First-principles data

| Formula | Space group | Theory | Result |
|---|---|---|---|
| Pb2CGe | P3m1, trigonal | PET-OMat-S (machine-learned potential) | volume of the unit cell 104.4 Å³; number of atoms in the cell 4 |
| WP | I4_1md, tetragonal | PBEsol | volume of the unit cell 114.5 Å³; number of atoms in the cell 8 |
| Ni5Sn | Cmmm, orthorhombic | LDA | volume of the unit cell (12 atoms) 136.1 Å³ |
| cubic RbPbI3 | Pm-3m, cubic | SCAN | volume of the unit cell (Z = 1) 250.8 Å³ |
| TlAg5Te3 | P21/m | PBE | volume of the unit cell (Z = 2) 468.0 Å³ |
| CsCl-type TiRu | - | r2SCAN | volume of the unit cell (2 atoms) 28.93 Å³ |
| rock-salt LuBi | Fm-3m, cubic | rev-vdW-DF2 | volume of the unit cell (Z = 4) 239.8 Å³ |
| SrPdCl6 | R-3, rhombohedral | LDA | volume of the unit cell (hexagonal axes) 562.6 Å³; number of atoms in the cell 24 |
| LaAlO3 | P3m1, trigonal | MACE-MPA-0 (machine-learned potential) | volume of the unit cell (Z = 1) 69.20 Å³; volume per atom 13.84 Å³ |
| Ti4GeN2 | Cmcm, orthorhombic | PET-OMat-S (machine-learned potential) | volume of the unit cell (Z = 4) 349.7 Å³ |
| PbSi7C4Ge4 | P3m1, trigonal | GFN1-xTB (tight binding) | volume of the unit cell 278.8 Å³; number of atoms in the cell 16; volume per atom 17.43 Å³ |
| MgPdTe4 | P2_1/c, monoclinic | SevenNet-0 (machine-learned potential) | volume of the unit cell (Z = 2) 324.7 Å³ |
| AgSi2AsP2 | Imm2 | r2SCAN | volume of the unit cell 241.7 Å³; number of formula units Z 2; volume per atom 20.14 Å³ |
| CaP4 | P2_1/c, monoclinic | r2SCAN | volume of the unit cell (Z = 2) 231.8 Å³ |
| La2OsRu2Ni | C2/m, monoclinic | MACE-MPA-0 (machine-learned potential) | volume of the unit cell (12 atoms) 223.7 Å³; volume per atom 18.64 Å³ |
| willemite-II Si3N4 | - | PBE | volume of the unit cell (28 atoms) 273.8 Å³ |
| cubic spinel AgIn5S8 | F-43m, cubic | r2SCAN | volume of the unit cell (Z = 4) 1288 Å³ |
| MgInAlO4 | Imma, orthorhombic | PBEsol | volume of the unit cell 312.8 Å³; number of formula units Z 4 |
| Fe3GaN | R-3m, rhombohedral | r2SCAN | volume of the unit cell (hexagonal axes) 167.1 Å³; number of formula units Z 3; volume per atom 11.14 Å³ |
| YTlGeI6 | P312, trigonal | mBEEF | volume of the unit cell (Z = 1) 406.1 Å³; volume per atom 45.13 Å³ |
| SrCo2P2 | I4/mmm | PBEsol | volume of the unit cell (10 atoms) 158.8 Å³ |
| KInSb3P | Pnma, orthorhombic | r2SCAN | volume of the unit cell 776.6 Å³; number of atoms in the cell 24 |
| Zr2TiO6 | P2_1/c, monoclinic | r2SCAN | volume of the unit cell (36 atoms) 418.7 Å³ |
| Au3Mg4 | I4/mmm, tetragonal | HSE06 | volume of the unit cell 261.2 Å³; number of formula units Z 2 |